{"formula": "Ca2VAsO7", "sg": "Cm", "xc": "DFT (r2SCAN)", "d_min(V–first shell) [Å]": 1.687, "d_max from V to its first coordination shell [Å]": 1.782}